DFT results

According to r2SCAN+rVV10, the (110) tetragonal HfTe4 surface (P4/mcc, no. 124) (Te-terminated, with Te and Hf beneath) has a surface energy per unit area of 0.29 J m-2.

According to r2SCAN+rVV10, the (010) orthorhombic ordered Mg0.25Cd0.75Te surface (Amm2, no. 38) (terminated by a half layer of Cd2Te2, with MgCdTe2 beneath) has a surface energy per unit area of 0.47 J m-2.

According to r²SCAN, the (11-20) trigonal KCdZn2(BO3)2F surface (P-31c, no. 163) (O-terminated, with O beneath) has a surface energy per unit area of 0.91 J m-2.

According to r²SCAN, the (311) cubic Nb3Co3C surface (Fd-3m, no. 227) has a surface energy per unit area of 2.75 J m-2.

At the r²SCAN level, the (311) surface of Ti2VO4 (Fdd2) shows a surface energy per unit area of 1.46 J m-2.

According to r²SCAN, the (101) surface of LiBe2H3(BH4)2 (I-4) has a surface energy per unit area of 0.07 J m-2.

According to r²SCAN, the (010) surface of YZr2Sn (Cmcm) has a surface energy per unit area of 0.80 J m-2.

At the r2SCAN+rVV10 level, the (001) surface plane of tolovkite (IrSbS) (P2_13, no. 198) (film 6.0 angstroms in thickness) shows a surface energy per unit area of 1.41 J m-2.